Simulation summary

DFT-r2SCAN predicts that C1 Hf2 (P-3m1) has a Vzz(Hf) of 2.03 ×10²¹ V/m², a ηQ(Hf) of 0.00, a magnitude of the Hf quadrupole coupling constant of 165 MHz, a Hf NQR frequency ν_NQR (highest line) of 35.5 MHz, a Vzz(C) of 0.21 ×10²¹ V/m² and a ηQ(C) of 0.00. DFT-r2SCAN predicts that Au1 Ba1 Ga2 (Cmcm) has a Vzz(Ba) of 13.2 ×10²¹ V/m², a ηQ(Ba) of 0.56, a magnitude of the Ba quadrupole coupling constant of 75.6 MHz, a Ba NQR frequency ν_NQR (highest line) of 39.7 MHz, a Vzz(Ga) of 4.45 ×10²¹ V/m² and a ηQ(Ga) of 0.29.